r²SCAN predicts that SrMg3Ni (Pm-3m) has an electrons per atom (filled shells, Ni 3d) of 9.2 and a band centre from the Fermi level (filled shells, Ni 3d) of -1.73 eV.
r²SCAN+rVV10 gives SrPbSnBr6 (P42nm) an electrons per atom (filled shells, Br 4p) of 5.5 and a band centre from the valence band top (filled shells, Br 4p) of -2.23 eV.
r²SCAN+U predicts that FrCrVF6 (Imma) has an electrons per atom (filled shells, Cr 3d) of 3.9, a band centre from the Fermi level (filled shells, Cr 3d) of -5.12 eV, an electrons per atom (filled shells, V 3d) of 3.3, a band centre from the Fermi level (filled shells, V 3d) of -1.21 eV, an electrons per atom (filled shells, F 2p) of 5.7 and a band centre from the Fermi level (filled shells, F 2p) of -6.84 eV.
r²SCAN predicts that K3Mo2O7Br (P63/mmc) has an electrons per atom (filled shells, Br 4p) of 5.7 and a band centre from the valence band top (filled shells, Br 4p) of -0.18 eV.
r²SCAN+rVV10 predicts that NbSe2Br2 (C2/m) has an electrons per atom (filled shells, Nb 4d) of 4.0, an electrons per atom (filled shells, Se 4p) of 4.1, a band centre from the valence band top (filled shells, Se 4p) of -3.68 eV, an electrons per atom (filled shells, Br 4p) of 5.3 and a band centre from the valence band top (filled shells, Br 4p) of -3.08 eV.
r²SCAN predicts that Ba5Mg2Zn (Pbam) has an electrons per atom (filled shells, Ba 5p) of 6.0, a band centre from the Fermi level (filled shells, Ba 5p) of -14.47 eV, an electrons per atom (filled shells, Zn 3d) of 10 and a band centre from the Fermi level (filled shells, Zn 3d) of -7.19 eV.
r²SCAN gives Ce5Mn2B6 (R-3m) an electrons per atom (filled shells, B 2p) of 2.4 and a band centre from the Fermi level (filled shells, B 2p) of -4.43 eV.
r²SCAN+rVV10 gives Cs3LaBi2S6 (C2/m) an electrons per atom (filled shells, Cs 5p) of 6.0, a band centre from the valence band top (filled shells, Cs 5p) of -8.10 eV, an electrons per atom (filled shells, La 5d) of 1.7, an electrons per atom (filled shells, La 4f) of 0.2, a band centre from the valence band top (filled shells, La 4f) of -0.94 eV and an electrons per atom (filled shells, Bi 6s) of 2.0.
r²SCAN predicts that VMnB3 (Cmcm) has an electrons per atom (filled shells, V 3d) of 3.9, a band centre from the Fermi level (filled shells, V 3d) of -3.32 eV, an electrons per atom (filled shells, Mn 3d) of 5.8, a band centre from the Fermi level (filled shells, Mn 3d) of -2.76 eV, an electrons per atom (filled shells, B 2p) of 2.6 and a band centre from the Fermi level (filled shells, B 2p) of -5.85 eV.
r²SCAN+rVV10 gives LaCoB (P4/nmm) an electrons per atom (filled shells, B 2p) of 2.5 and a band centre from the Fermi level (filled shells, B 2p) of -3.17 eV.
r²SCAN predicts that Ba2AuSn (P4/mmm) has an electrons per atom (filled shells, Sn 5p) of 3.6 and a band centre from the Fermi level (filled shells, Sn 5p) of -1.27 eV.
r²SCAN gives Ti2MoZn (Fm-3m) an electrons per atom (filled shells, Ti 3d) of 2.9, a band centre from the Fermi level (filled shells, Ti 3d) of -1.54 eV, an electrons per atom (filled shells, Mo 4d) of 5.7, a band centre from the Fermi level (filled shells, Mo 4d) of -1.65 eV, an electrons per atom (filled shells, Zn 3d) of 9.9 and a band centre from the Fermi level (filled shells, Zn 3d) of -7.15 eV.